First-principles data

We ran r2SCAN meta-GGA on NiIr2Cu (#99) and found that its imaginary part of the interband dielectric function at 3 eV is 16 and its imaginary part of the interband dielectric function at 5 eV is 6.1.

When Ca3Au4Sb2 (#12) is calculated with r2SCAN meta-GGA, the imaginary part of the interband dielectric function at 0.5 eV is 24, the imaginary part of the interband dielectric function at 0.75 eV is 13, the imaginary part of the interband dielectric function at 1 eV is 11, the imaginary part of the interband dielectric function at 1.25 eV is 9.8, the imaginary part of the interband dielectric function at 1.5 eV is 9.4 and the imaginary part of the interband dielectric function at 2 eV is 26.